crystal; symmetry; case; method; result
GaAl2BP4; R3m; (0001) in-plane biaxial strain of -2.4%; r²SCAN; "lowest zone-center optical phonon frequency (negative if imaginary) 79.49 cm^-1; ε∞ (isotropic average) 8.588; directionally averaged long-wavelength refractive index 2.930"
Cs2Li3At5; C2/m; (100) biaxial strain, ε∥ = +3.6%, ε⊥ = 0; r²SCAN; lowest zone-center optical phonon frequency (negative if imaginary) -60.50 cm^-1
Tl2PbGeBr6; R3; -; GGA-PBEsol; "lowest zone-center optical phonon frequency (negative if imaginary) 30.23 cm^-1; ε∞ (isotropic average) 5.945; directionally averaged long-wavelength refractive index 2.438"
Na2AuBr; Fm-3m; -; GGA-PBEsol; "lowest zone-center optical phonon frequency (negative if imaginary) 60.15 cm^-1; birefringence (ne − no) 0.000"
HgZn4SSe4; R3m; (10-10) in-plane biaxial strain of +1%; HSE; lowest zone-center optical phonon frequency (negative if imaginary) 26.41 cm^-1
In6Al7; R-3m; -; r²SCAN; lowest zone-center optical phonon frequency (negative if imaginary) 22.49 cm^-1
Sn5S3Te2; C2/m; -; GGA-PBEsol; lowest zone-center optical phonon frequency (negative if imaginary) -30.76 cm^-1
Ir4P4Te3S; R3; (0001) in-plane biaxial strain of -3%; HSE; lowest zone-center optical phonon frequency (negative if imaginary) 121.6 cm^-1
Al2NP; Pmn2_1; -; GGA-PBEsol; "lowest zone-center optical phonon frequency (negative if imaginary) 82.11 cm^-1; average lattice thermal conductivity at 300 K 28.65 W m⁻¹ K⁻¹; κl,avg (300 K, no isotope scattering) 28.65 W m⁻¹ K⁻¹"
Cu2CdSiS2Te2; C2; -2% axial strain in the [001] direction; r²SCAN; lowest zone-center optical phonon frequency (negative if imaginary) 52.56 cm^-1
Au2HgGeS2Se2; C2; -; r²SCAN; lowest zone-center optical phonon frequency (negative if imaginary) 34.05 cm^-1
In4Al4SbAs7; R3m; -; PET-MAD-S 1.6 (machine-learned potential); lowest zone-center optical phonon frequency (negative if imaginary) 25.68 cm^-1